crystal & space group & theory & electron effective mass [electron masses] \\
\hline
RbMgAsO$_{4}$·6H$_{2}$O & Pmn2$_{1}$, #31 & r2SCAN+rVV10 & 0.51 \\
BaLu$_{2}$F$_{8}$ & C2/m, #12 & DFT (r2SCAN) & 0.68 \\
BiScGeO$_{5}$ & C2/c, #15 & DFT (r2SCAN) & 1.00 \\
CaIn2Te4 & I-4 & r2SCAN+rVV10 & 0.45 \\